Computed values

formula, space group, theory, result
Sr2OS, R-3m, PBE, unit-cell volume (hexagonal axes) 268.4 Å³; number of atoms in the cell 12
TiLi6Si, P4/nmm, r²SCAN, unit-cell volume 306.4 Å³; number of formula units Z 2